First-principles data

Q: What does r2SCAN meta-GGA give for V4MoIr5 in P4/mmm?
A: The unit cell volume is 139.5 Å³, the number of atoms in the cell is 10 and the volume per atom is 13.95 Å³.